ordered Ba0.5Sr0.5NiP (P-3m1, #164)
functional: r2SCAN
reflectance (λ = 450 nm): 25 %
reflectance (λ = 550 nm): 51 %
reflectance (λ = 633 nm): 52 %
reflectance (λ = 650 nm): 51 %

WTiB3 (Cmcm, #63)
functional: r2SCAN
optical dielectric constant (real part, 633 nm): -0.30
Im(ε) at 633 nm: 21

PdCuTe4 (P2/m, #10)
functional: r²SCAN+rVV10
ωp: 4.52 eV
root mean square (RMS) electron velocity on the Fermi surface: 6.11 ×10⁵ m/s
ρλ: 15.8 ×10⁻¹⁶ Ω m²
lowest Drude plasma frequency: 2.91 eV
ħω_p (max): 6.20 eV
resistivity scaling figure of merit ρλ for the best axis: 9.23 ×10⁻¹⁶ Ω m²

CdSiN2 (I-42d, #122)
functional: r2SCAN
in-plane (ab) electron effective mass: 0.33 m0
conduction-band effective mass along c: 0.34 m0

CuPd6Sr2Si (C2/m, #12)
functional: r2SCAN
optical absorption per unit volume of a small spherical particle in water between 400 and 700 nm: 18 μm²/μm³
optical absorption per unit volume of a small spherical particle in water between 700 and 1350 nm: 6.1 μm²/μm³

Zr8O3N (P2/m, #10), (120) slab
functional: r2SCAN
surface energy σ: 1.89 J/m2

Ba2AlNbO6 (Fm-3m), Mn on Nb's site
functional: r²SCAN with HSE06 band edges
no. of unpaired electrons for defect charge +2: 2
no. of unpaired electrons for defect charge -1: 3
no. of unpaired electrons for defect charge -2: 4
no. of unpaired electrons for defect charge -3: 5

Sc2AgGe2 (P4/mbm)
functional: r2SCAN
color coordinate L*: 74
CIELAB red-green coordinate a*: -2
b* value: 0.00
C* (CIELAB color): 2